We ran r2SCAN on cubic Cs2ReI6 (Fm-3m, #225) and found that its max. atomic moment is 2.15 μ_B, its saturation magnetization is 0.00 T and its energetic preference for ferromagnetism over the lowest-lying alternative ordering is -11 meV per magnetic atom.
When antifluorite Li2Se (Fm-3m) (-1.6% uniaxial strain along [001]) is calculated with GW (G0W0 from PBE), the calculated E_gap is 4.30 eV.
When trigonal LuCuS2 (P3m1, #156) is calculated with r2SCAN, the clamped-ion permittivity ε∞ computed with the r2SCAN functional is 7.68.
When tetragonal TlLaMo2O8 (P4/nnc, #126) is calculated with HSE06, the calculated Eg^dir is 4.69 eV.
We ran r2SCAN on tetragonal Be3As2 (P-4m2, #115) and found that its volume per atom is 14.7 Å^3/atom.
Experiment gives RbI (NaCl structure, Fm-3m) a band gap of 6.3 eV. When CsCl-type RbI is calculated with DD-RSH-CAM with spin-orbit coupling, the calculated E_gap is 5.95 eV.
We ran r2SCAN on tetragonal Y2PSe (P4/mmm, #123) and found that its volume per atom is 23.3 Å^3/atom.
We ran PBEsol on rhombohedral Na2PbSnF6 (R3, #146) and found that its largest e33 over all crystal orientations is 1.62 C m⁻², its hydrostatic piezoelectric strain constant is 29.7 pC/N, its maximum thickness-extensional electromechanical coupling k_t² is 38.4 %, its lowest eigenvalue of the piezoelectric strain tensor d_3jk (field along polar axis 3) is 8.1 pC/N, its k²_max (thickness-shear mode) is 65.1 % and its largest transverse piezoelectric stress coefficient e31,f of a film clamped in plane is 2.03 C m⁻².
We ran HSE06@PBE on rhombohedral NaN3 (R-3m, #166) (+3% axial strain along [0001] at fixed cross-section) and found that its calculated E_gap is 5.20 eV.
When orthorhombic Li2PdH3 (Cmcm, #63) is calculated with r2SCAN, the crystallographic density Dx is 4.25 g cm⁻³, the energy relative to the most stable decomposition products is 19 meV/atom, the crystal binding energy relative to isolated atoms is 2.77 eV per atom and the total density of states (TDOS) at EF is 0.12 per eV per atom.
In experiments on unstrained BeTe (sphalerite, F-43m), a = 5.626 Å (298 K). In experiments on unstrained BeTe (zincblende, F-43m), the density is 5.09 g/cm³ (calculated density). When cubic BeTe (F-43m, #216) (+2% strain applied along the [111] axis) is calculated with PBEsol, the a is 5.633 Å, the crystallographic density Dx is 5.079 g cm⁻³, the average distance from each atom to its closest neighbor is 2.433 Å, the shortest Te–neighbor distance in the first coordination shell is 2.433 Å, the largest Te–ligand distance in the first coordination shell is 2.459 Å and the average strain perpendicular to the loading direction is -0.329 %.
When L12 LaSn3 (Pm-3m) is calculated with PBEsol, the DOS near EF (about ±0.4 eV) is 0.595 states/eV per atom.